Computed values

formula, symmetry, theory, result
Mo2Fe21C6, Fm-3m, DFT-PBE, conventional cell volume 1146 Å³; number of formula units Z 4; volume per atom 9.880 Å³
Al3S4, Fd-3m, vdW-DF-C09, conventional cell volume 1025 Å³; number of formula units Z 8
stannite Cu2ZnGeSe4, I-42m, B3LYP, conventional cell volume (Z = 2) 372.5 Å³; volume per atom 23.28 Å³
NaBI4, Cmcm, r2SCAN+rVV10, conventional cell volume 884.4 Å³; number of formula units Z 4; volume per atom 36.85 Å³